First-principles data

DFT-r2SCAN gives Ag₂CdGeS₄ [Pna2₁] an upper-bound estimate of the polarization reversal barrier E_b of 175 meV/atom and an energy difference ΔE (non-polar reference minus polar structure) of 175 meV/atom.